Simulation summary

hafnium silicate (HfSiO4) [I41/amd] by r2SCAN, quasi-harmonic to first order, at constant pressure, with the electrons' part, if any → constant-pressure heat capacity Cp at 300 K computed with the r2SCAN functional 100.2 J/(mol K)
Ti2Ni9In [P4/mmm] by r²SCAN → E_hull 18 meV/atom, E_coh per atom 4.80 eV per atom, Fermi-level density of states 0.49 per eV per atom, unenhanced Sommerfeld coefficient γ 13.8 mJ/(mol K²), mass per unit volume 8.68 g cm⁻³
Ba4Zn2Ga [R-3m] by r²SCAN → E_hull 65 meV/atom, E_coh per atom 2.19 eV per atom, Fermi-level density of states 0.80 per eV per atom, unenhanced Sommerfeld coefficient γ 13.09 mJ/(mol K²), mass per unit volume 4.55 g cm⁻³
Cs2Sb3O(PO4)3 [P-1] by r²SCAN → S_vib at 50 K 80 J/(mol K), S_vib at 100 K 187 J/(mol K), S_vib at 200 K 361 J/(mol K), S_vib at 298 K 496 J/(mol K), S_vib at 600 K 792 J/(mol K), S_vib at 1000 K 1040 J/(mol K)
ScW2Al4 [I4/mmm] by r²SCAN → E_hull 18 meV/atom, E_coh per atom 5.20 eV per atom, Fermi-level density of states 0.41 per eV per atom, unenhanced Sommerfeld coefficient γ 6.86 mJ/(mol K²), mass per unit volume 7.49 g cm⁻³, formation energy per atom including spin-orbit coupling -0.291 eV per atom
melt-quenched amorphous Ag–Te (14 at.% Ag and 86 at.% Te) by r2SCAN+rVV10 (remark: a learned potential made the glass) → vibrational entropy (300 K) 6.24 k_B per atom, zero-point vibrational energy (ZPVE) 15.6 meV/atom
MgCd3Te4 [I-42m] by r²SCAN → frequency of the lowest Γ-point optical mode (negative values denote imaginary frequencies) 39.17 cm-1, directionally averaged linear coefficient of thermal expansion (CTE) at 300 K 5.476 ×10⁻⁶ K⁻¹, Grüneisen constant γ at 300 K 0.569, CP(T = 300 K) 193.68 J/(mol K), 298.15 K entropy 362.24 J/(mol K)
Ca3CeV4O12 [Pm] by r2SCAN+U → E_hull 0.0 meV/atom, Fermi-level density of states 0.18 per eV per atom, unenhanced Sommerfeld coefficient γ 8.2 mJ/(mol K²), mass per unit volume 4.93 g cm⁻³